Computed values

K2V2Br5F in P2_1, monoclinic / r²SCAN / unit cell volume 567.8 Å³ / number of atoms in the cell 20
Pd6CuSn2 in P42/mnm / r²SCAN / volume of the unit cell (18 atoms) 280.6 Å³ / volume per atom 15.59 Å³
RbGeCl3 in Pmn2_1, orthorhombic / GGA-PBEsol / volume of the conventional unit cell (Z = 2) 282.2 Å³
Li4MgHg3 in Im-3m, cubic / r²SCAN / cell volume 286.0 Å³ / number of formula units Z 2
La4NiPt3Zn2 in Cm / r²SCAN / unit cell volume (20 atoms) 445.3 Å³
MoAs in I4_1md, tetragonal / GGA-PBEsol / volume of the conventional unit cell 127.3 Å³ / number of atoms in the cell 8
In5GaS8 in I-4, tetragonal / PET-OMAD-S (machine-learned potential) / conventional cell volume 646.4 Å³ / number of atoms in the cell 28 / volume per atom 23.09 Å³
Zr2In in C2/m, monoclinic / MACE-MPA-0 (machine-learned potential) / cell volume V 270.5 Å³ / number of atoms in the cell 12
Ruddlesden-Popper Ba2ZrO4 in I4/mmm, tetragonal / GGA-PBEsol / unit cell volume 233.0 Å³ / number of atoms in the cell 14
Ta6AlGa in Pm-3 / r²SCAN / unit cell volume (8 atoms) 138.1 Å³
Ni in Fm-3m, cubic / r²SCAN / volume of the unit cell (4 atoms) 42.26 Å³ / volume per atom 10.57 Å³
Mg2SiO4 in Cmc2_1, orthorhombic / HSE / volume of the conventional unit cell (Z = 4) 242.0 Å³
NaInCr2O8 in C2/m, monoclinic / HSE / unit cell volume (Z = 2) 353.8 Å³ / volume per atom 14.74 Å³
Tl2Cu4Co2S5 in I4/mmm, tetragonal / r²SCAN / unit cell volume (26 atoms) 468.5 Å³
Zr3Co3GeSi2 in P-6, hexagonal / AM05 / unit cell volume 130.8 Å³ / number of atoms in the cell 9
PbSi5C2Ge4 in Cm, monoclinic / GFN1-xTB (tight binding) / volume of the unit cell 470.6 Å³ / number of atoms in the cell 24 / volume per atom 19.61 Å³
Ru2FeSn in Fm-3m / r²SCAN / unit cell volume (16 atoms) 236.6 Å³ / volume per atom 14.79 Å³
Ge2BiSbSe6 in Cm, monoclinic / GGA-PBEsol / cell volume (20 atoms) 478.1 Å³ / volume per atom 23.90 Å³
Sr3ZnIn2 in P4/mmm, tetragonal / GGA-PBEsol / unit-cell volume (Z = 1) 184.2 Å³
BeAg2SnSe4 in I-42m, tetragonal / GGA-PBEsol / conventional cell volume 381.2 Å³ / number of atoms in the cell 16
K2CdZrO4 in P2/m, monoclinic / r²SCAN / unit cell volume 119.2 Å³ / number of formula units Z 1
AgSn4 in P4/nbm, tetragonal / PET-MAD-S 1.6 (machine-learned potential) / volume of the conventional unit cell (10 atoms) 257.3 Å³ / volume per atom 25.73 Å³
Cd2Pb2SeS3 in C2, monoclinic / HISS / volume of the unit cell 381.1 Å³ / number of atoms in the cell 16
PbZnSe2 in P3m1, trigonal / PET-MAD-S 1.6+D3(BJ) (machine-learned potential) / volume of the unit cell 117.8 Å³ / number of formula units Z 1
KMgP3O9 in P-6c2 / r²SCAN / conventional cell volume (28 atoms) 373.2 Å³
Sc2O3 in R-3c / rigid-ion Morse (force field) / unit-cell volume (hexagonal axes, Z = 6) 352.3 Å³
Ba7Bi3O2 in I4/mmm, tetragonal / r²SCAN / unit cell volume 853.7 Å³ / number of formula units Z 2 / volume per atom 35.57 Å³
Mn4FeCo3Al4 in I4mm, tetragonal / r²SCAN (remark: doubtful: it relaxed to a cell whose proportions differ from the given one's by over 8%) / volume of the conventional unit cell 300.6 Å³ / number of formula units Z 2
VIr8 in I4/mmm / MACE-MPA-0 (machine-learned potential) / unit cell volume (18 atoms) 257.6 Å³
Zr2SiC in P6_3/mmc, hexagonal / r2SCAN+SOC / cell volume V 129.7 Å³ / number of formula units Z 2
Ir3Ga in I4/mcm, tetragonal / LDA / cell volume V 221.0 Å³ / number of formula units Z 4
infinite-layer LaNiO2 / vdW-DF2 / volume of the unit cell (4 atoms) 57.16 Å³